[r2SCAN] gamma-calcium orthosilicate: computed direct band gap = 4.881 eV
[vdW-DF-cx] ordered Ba0.5Ca0.5N6 in Pm: computed direct band gap = 3.725 eV
[QSGW] YAlN2 in P3m1, -1.5% uniaxial strain along [1-100]: computed direct band gap = 4.285 eV
[PBEsol] Cu2SrSe2 (copper strontium selenide) in P-3m1: computed direct band gap = 0.476 eV
[evGW0@PBEsol] AsCl3 (butter of arsenic) in R-3, at 2 GPa: computed direct band gap = 5.840 eV
[PBEsol] ordered In0.75Al0.25As in Amm2 (remark: doubtful: the gap is so narrow that the bands may be crossed or inverted): computed direct band gap = 0.068 eV
[PBE0] Al2SSe2 in Cc: computed direct band gap = 4.388 eV
[r2SCAN] Sr2H3Br in P-3m1, in the Ba2H3Br lattice (remark: doubtful: two programs disagree under PBEsol): computed direct band gap = 2.480 eV